First-principles data

crystal, symmetry, system, functional, Os IS (vs. 189Ir source) [mm/s]
BaOs(PO4)2, "C2/m, monoclinic", 189Os Mössbauer spectrum, r²SCAN, 1.33
Sm3Os, "Pnma, orthorhombic", 189Os Mössbauer spectrum, r²SCAN, -2.24
Rb3OsO5, Cmcm, 189Os Mössbauer spectrum, r²SCAN, -2.25
Er4OsBr4, "C2/c, monoclinic", 189Os Mössbauer spectrum, r2SCAN+rVV10, -1.44
Fr4OsO4, "I4/m, tetragonal", 189Os Mössbauer spectrum, r2SCAN+rVV10, -1.72
LiOsWO6, P42nm, 189Os Mössbauer spectrum, r²SCAN, -0.13